First-principles data

formula & symmetry & case & method & acceptor emission bandwidth at RT [eV] & defect Huang-Rhys factor S \\
\hline
rhombohedral sodium yttrium sulfide (NaYS$_{2}$) & R$\bar{3}$m & substitutional P impurity at the S site & r²SCAN+rVV10 & 0.39 & 16.8 \\